DFT (PBEsol) run on Rb₂CsIrO₆ (Fm3̄m) (remark: doubtful: the cell is unstable against strain in DFT) finished: elastic constant C11 = 87.09 GPa, elastic constant C12 = 9.41 GPa, elastic constant C44 = -18.40 GPa
PBE+U run on 1T-VSe2 (P-3m1) (remark: in the listed cell's axes, as a mean over any domains of the calculated C2/m structure) finished: elastic constant C11 = 72.9 GPa, elastic constant C12 = 26.6 GPa, elastic constant C13 = 1.55 GPa, elastic constant C33 = 2.9 GPa, elastic constant C44 = 0.95 GPa, elastic constant C66 = 23.2 GPa
DFT (PBEsol) run on MgGeN2 (P63/mmc) (remark: doubtful: the cell is unstable against strain in DFT) finished: elastic constant C11 = 123.2 GPa, elastic constant C12 = 43.66 GPa, elastic constant C13 = 46.23 GPa, elastic constant C33 = 321.3 GPa, elastic constant C44 = -36.47 GPa
PET-OMat-S (machine-learned potential) run on Fe₇Ga (Fm3̄m) finished: elastic constant C11 = 94.20 GPa, elastic constant C12 = 149.1 GPa, elastic constant C44 = 71.59 GPa
SevenNet-0 (machine-learned potential) run on Fe2Co3Ni2 (R3m) finished: elastic constant C11 = 469.1 GPa, elastic constant C12 = 318.1 GPa, elastic constant C13 = 247.3 GPa, elastic constant C33 = 450.1 GPa, elastic constant C44 = -55.79 GPa
PET-OMAD-S (machine-learned potential) run on CaPdMg₆ (P4/mmm) finished: elastic constant C11 = 38.00 GPa, elastic constant C12 = 41.43 GPa, elastic constant C13 = 24.49 GPa, elastic constant C33 = 55.26 GPa, elastic constant C44 = 14.80 GPa
MACE-MPA-0 (machine-learned potential) run on Sr3FeNb2O9 (P-3m1) finished: elastic constant C11 = 176.1 GPa, elastic constant C12 = 110.0 GPa, elastic constant C13 = 85.61 GPa, elastic constant C33 = 207.0 GPa, elastic constant C44 = -12.00 GPa
DFT (r2SCAN) run on TiC (P-6m2) (remark: doubtful: the cell is unstable against strain in DFT) finished: elastic constant C11 = 382.0 GPa, elastic constant C12 = 90.79 GPa, elastic constant C13 = 161.7 GPa, elastic constant C33 = 456.2 GPa, elastic constant C44 = -86.37 GPa